Formula  Space group  Functional  Result
Zn2GaBiO6  R3  hybrid DFT (HSE06)  volume of the conventional unit cell (hexagonal axes) 329.5 Å³; number of atoms in the cell 30; volume per atom 10.98 Å³
magnesium indium selenide (MgIn2Se4)  I-42m  r2SCAN+rVV10  unit cell volume (14 atoms) 392.6 Å³
rocksalt caesium hydride  Fm-3m  DFT-PBEsol  unit cell volume (8 atoms) 245.3 Å³
Ca3FeNb2O9  P-3m1  SevenNet-0 (machine-learned potential)  cell volume 199.0 Å³; number of atoms in the cell 15; volume per atom 13.27 Å³
HfNb2CrC4  R3m  DFT (r2SCAN)  unit cell volume (hexagonal axes, 24 atoms) 264.2 Å³; volume per atom 11.01 Å³
perovskite potassium magnesium hydride  -  SCAN  volume of the unit cell 62.80 Å³; number of atoms in the cell 5
TiNb3Al12  Im-3m  MACE-MPA-0 (machine-learned potential)  cell volume 505.1 Å³; number of atoms in the cell 32
rubidium monogermanide (RbGe)  P-43n  DFT (r2SCAN)  unit cell volume (64 atoms) 2323 Å³; volume per atom 36.29 Å³
24R-SiC  R3m  r2SCAN+rVV10  conventional cell volume (hexagonal axes, 48 atoms) 494.4 Å³; volume per atom 10.30 Å³
TiNi4IrAl2  I4/mmm  DFT (r2SCAN)  conventional cell volume 192.6 Å³; number of formula units Z 2
Hf3TaAl2C2  P-6m2  DFT (r2SCAN)  unit cell volume (16 atoms) 253.5 Å³
CrAu3  Pm-3m  rVV10  unit cell volume (4 atoms) 71.48 Å³